First-principles data

formula; symmetry; method; result
Hf2TiNbN4; P2/m, #10; MACE-MPA-0 (machine-learned potential); "unit cell volume 88.19 Å³; number of atoms in the cell 8"
YbCoNiSi2; F222, #22; PBEsol; unit cell volume (20 atoms) 283.7 Å³
CoNiC4; R-3m, #166; PBEsol; "unit cell volume (hexagonal axes) 139.9 Å³; number of formula units Z 3; volume per atom 7.773 Å³"
Pd6IrPt; P4/mmm, #123; SevenNet-l3i5 (machine-learned potential); unit cell volume (8 atoms) 122.4 Å³
SrBaZr2O6; P4/mmm, #123; PBEsol; "unit cell volume 143.7 Å³; number of formula units Z 1"
Cs2NaNbOCl5; I4mm, #107; r2SCAN; unit cell volume (Z = 2) 537.9 Å³
Ta3Ni4Cu; Pmmm, #47; r2SCAN; unit cell volume (Z = 1) 106.8 Å³
anti-NiAs-type MoH; -; r2SCAN; "unit cell volume 34.83 Å³; number of atoms in the cell 4; volume per atom 8.709 Å³"